Simulation summary

VSi2/InAs(110) interface
functional: r2SCAN meta-GGA
interface energy: 1.55 J/m^2

Nb3Rh/In2AsP(001) interface
functional: r2SCAN meta-GGA
interface energy: 0.16 J/m^2

Pd/c-BN(110) interface
functional: r2SCAN meta-GGA
interface energy: 3.31 J/m^2

NiGa/GaP(110) interface
functional: r2SCAN meta-GGA
interface energy: 1.10 J/m^2

PdSi on AlGaSb2(110)
functional: r2SCAN meta-GGA
interface energy: 0.41 J/m^2

Tl on SiGe(001)
functional: r2SCAN meta-GGA
interface energy: 0.731 J/m^2

Sc3In/ZnO(0001) interface
functional: r2SCAN meta-GGA
interface energy: -7.57 J/m^2

Zr5Si3/ZnTe(110) interface
functional: r2SCAN meta-GGA
interface energy: 0.835 J/m^2

Lu3Si5/InAs(001) interface
functional: r2SCAN meta-GGA
interface energy: 0.262 J/m^2

Re/4H-SiC(0001) interface
functional: r2SCAN meta-GGA
interface energy: 1.84 J/m^2

VP4 on Si(001)
functional: r2SCAN meta-GGA
interface energy: 1.08 J/m^2

PtSn4/AlGaSb2(110) interface
functional: r2SCAN meta-GGA
interface energy: 0.45 J/m^2

Sc3CoC4/H-terminated diamond(111) interface
functional: r2SCAN meta-GGA
interface energy: 0.07 J/m^2

HfSi2 on F-terminated diamond(001)
functional: r2SCAN meta-GGA
interface energy: -2.77 J/m^2

ScRe2/AlN(10-10) interface
functional: r2SCAN meta-GGA
interface energy: 2.40 J/m^2

Nb3Sb/AlGaSb2(110) interface
functional: r2SCAN meta-GGA
interface energy: 0.97 J/m^2

Nb2Se on Si(001)
functional: r2SCAN meta-GGA
interface energy: 0.48 J/m^2

TiSb2/3C-SiC(001) interface
functional: r2SCAN meta-GGA
interface energy: 1.95 J/m^2

Ca2N/β-Ga2O3(100) interface
functional: r2SCAN meta-GGA
interface energy: -2.89 J/m^2

Tb on CdSe(10-10)
functional: r2SCAN meta-GGA
interface energy: -3.11 J/m^2

YAu/GaAs(110) interface
functional: r2SCAN meta-GGA
interface energy: -0.32 J/m^2

Zr2Ag/c-BN(110) interface
functional: r2SCAN meta-GGA
interface energy: 2.41 J/m^2

ZrRu/InP(110) interface
functional: r2SCAN meta-GGA
interface energy: 0.22 J/m^2

TiSi on Si(111), with segregated H
functional: r2SCAN meta-GGA
interface energy: 1.33 J/m^2